Computed values

[r2SCAN with the coupling to phonons] LiMg2Al2B10 (P6/mmm): Sommerfeld coefficient γ in r2SCAN = 7.60 mJ/(mol K²)
[r2SCAN with the coupling to phonons] TiTaRu2 intermetallic (#166): Sommerfeld coefficient γ in r2SCAN = 12.61 mJ/(mol K²)
[r2SCAN with the coupling to phonons] scandium thallium lead carbide (Sc6TlPbC2) (#225): Sommerfeld coefficient γ in r2SCAN = 11.12 mJ/(mol K²)
[r2SCAN with the coupling to phonons] La10Dy2Al3Sn (P4/mmm): Sommerfeld coefficient γ in r2SCAN = 127.25 mJ/(mol K²)
[r2SCAN with the coupling to phonons] AgCdAl8 intermetallic (#160): Sommerfeld coefficient γ in r2SCAN = 9.44 mJ/(mol K²)
[r2SCAN with the coupling to phonons] B2 RuTi: Sommerfeld coefficient γ in r2SCAN = 1.20 mJ/(mol K²)
[r2SCAN with the coupling to phonons] Sr5Ga5Si3H2 (R3m): Sommerfeld coefficient γ in r2SCAN = 17.51 mJ/(mol K²)
[r2SCAN with the coupling to phonons] Sr4NiPdCu2 intermetallic (#187): Sommerfeld coefficient γ in r2SCAN = 15.20 mJ/(mol K²)